1. intermetallic TiHg₂ (P-3m1): optB86b-vdW cell volume V (3 atoms) 58.62 Å³
2. cadmium mercury telluride (Cd₄HgTe₅) (Imm2): Stillinger-Weber (force field) cell volume V 678.5 Å³, number of atoms in the cell 20
3. SiGe (R3m): hybrid DFT (HSE06) cell volume V (hexagonal axes) 511.6 Å³, number of formula units Z 12
4. In₂B₂AsP₃ (P3m1): rev-vdW-DF2 cell volume V 145.1 Å³, number of formula units Z 1
5. BaLuP₂O₈ (P-3m1): DFT (r2SCAN) cell volume V 188.0 Å³, number of formula units Z 1
6. ZnSnGePAs (P1): PET-MAD-S 1.6 (machine-learned potential) cell volume V 109.7 Å³, number of atoms in the cell 5
7. intermetallic Co₄NiCu₂ (C2/m): DFT (r2SCAN) cell volume V (Z = 2) 153.5 Å³
8. TiRuAl3 (P3m1): DFT (r2SCAN) cell volume V (5 atoms) 84.23 Å³
9. Mg₃Se₂Te (P3m1): PET-OMat-S (machine-learned potential) cell volume V (Z = 1) 176.2 Å³
10. cesium lead sulfide (Cs₂PbS₃) (P-1): DFT (r2SCAN) cell volume V 457.9 Å³, number of formula units Z 2
11. strontium gallium tantalum sulfide (SrGaTaS₅) (C2/c): SevenNet-l3i5 (machine-learned potential) cell volume V 764.2 Å³, number of formula units Z 4
12. In₂BAs₃ (P3m1): SevenNet-0 (machine-learned potential) cell volume V 142.5 Å³, number of formula units Z 1
13. Al2InGa2P3As2 (Cm): DFT (PBE) cell volume V (20 atoms) 458.5 Å³, volume per atom 22.93 Å³
14. GaGe₁₄VO₃₂ (Cm): r²SCAN+rVV10 cell volume V 894.7 Å³, number of formula units Z 2
15. intermetallic Ti₂In (Cmcm): PET-MAD-S 1.6 (machine-learned potential) cell volume V (12 atoms) 220.1 Å³
16. cadmium tin selenide (Cd₄SnSe₅) (R-3m): DFT (PBEsol) cell volume V (hexagonal axes, 30 atoms) 692.0 Å³
17. zirconium vanadium carbide (Zr₂V₂C₃) (C2/m): DFT (r2SCAN) cell volume V (14 atoms) 174.2 Å³
18. ZrPt₃Si₃Ge (Pm): PET-OMAD-S (machine-learned potential) cell volume V 125.8 Å³, number of atoms in the cell 8
19. potassium nickel oxide (K₂NiO₃) (Cmcm): DFT (r2SCAN) cell volume V 421.4 Å³, number of atoms in the cell 24
20. Sr4Sb2O (I4mm): DFT (PBEsol) cell volume V 418.2 Å³, number of formula units Z 2
21. chromium nitride (CrN) (I4/mmm): SevenNet-l3i5 (machine-learned potential) cell volume V 35.92 Å³, number of atoms in the cell 4
22. FePdSnGeS₄ (Pc): r²SCAN+rVV10 cell volume V 313.3 Å³, number of formula units Z 2
23. zirconium niobium molybdenum boride (ZrNbMoB₆) (R-3m): DFT (PBE) cell volume V (hexagonal axes, Z = 6) 517.9 Å³
24. NiZnGa (Imma): DFT (PBEsol) cell volume V 175.4 Å³, number of formula units Z 4
25. Pb4ZnS4Se (R3m): r²SCAN+rVV10 cell volume V (hexagonal axes, Z = 3) 739.0 Å³
26. magnesium zinc sulfide (MgZnS₂) (R3m): DFT (r2SCAN) cell volume V (hexagonal axes) 505.9 Å³, number of atoms in the cell 24
27. CuPt-ordered In₂PAs: DFT (PBEsol) cell volume V (hexagonal axes, 12 atoms) 321.3 Å³
28. intermetallic FeNiSn (F-43m): PET-OMat-S (machine-learned potential) cell volume V 200.3 Å³, number of formula units Z 4, volume per atom 16.69 Å³
29. Dy₆Fe₆As₁₂P₅ (I-43m): DFT (PBE) cell volume V (58 atoms) 1106 Å³
30. intermetallic VTa (P-3m1): DFT (PBE) cell volume V 65.87 Å³, number of formula units Z 2, volume per atom 16.47 Å³
31. eta-Ti₃N₂: HSE12 cell volume V (hexagonal axes) 163.2 Å³, number of atoms in the cell 15
32. L10 TaIr: DFT (PBE) cell volume V (2 atoms) 32.22 Å³, volume per atom 16.11 Å³